Task: estimate the r2SCAN shifted to the HSE06 gap result for Sr2CuO2I [R-3m].
Answer: refractive index in the long-wavelength limit 1.90, optical dielectric constant 3.61, n(589 nm) 1.95, long-wavelength birefringence 0.030, refractive-index anisotropy at 589 nm 0.043 and Abbe's number 23

Task: estimate the r2SCAN+rVV10 result for WO2F2 [Cmcm].
Answer: Pugh's ratio B/G 1.34, longitudinal sound velocity 4.02 km/s, sound velocity v_T (shear mode) 2.46 km/s, Debye velocity 2.71 km/s, Debye temperature (Θ_D) 349 K and minimum lattice thermal conductivity 0.93 W/(m·K)

Q: What does r2SCAN+rVV10 with HSE06 band edges give for an oxygen-on-bismuth antisite defect in anti-Ruddlesden–Popper Ca4Bi2O?
A: The E(+1/0) - E_VBM is 1.06 eV, the E_CBM - E(+1/0) is 0.36 eV, the E(0/-1) - E_VBM is 1.17 eV and the E_CBM - E(0/-1) is 0.26 eV.

Q: What does r2SCAN with HSE06 band edges give for the amorphous Al2O3/Cd3Rh interface (remark: a learned potential made the glass; doubtful)?
A: The hole Schottky barrier is 4.56 eV.

Task: estimate the r2SCAN+rVV10 result for FrAmTe2 [R-3m, #166].
Answer: real part of the dielectric function at 633 nm 5.6 and ε_2 at 633 nm 3.4

Task: estimate the r2SCAN meta-GGA result for Gd on In's site in amorphous In2O3 (mean over sites, Fermi level at the valence band's top, against hcp Gd and tetragonal In) (remark: the same calculation in HSE06 failed its lab check; a learned potential made the glass).
Answer: formation energy in charge state +1 -4.62 eV and formation energy in charge state 0 -4.60 eV

Task: estimate the r2SCAN+rVV10 result for Cs2USe3 [Cmcm].
Answer: electron effective mass m* 8.60 m_e

Task: estimate the DFT (PBEsol) result for Na2CdSTe(11-20) [P3m1, #156] (slab thickness = 4.6 Å).
Answer: surface ionisation energy 4.46 eV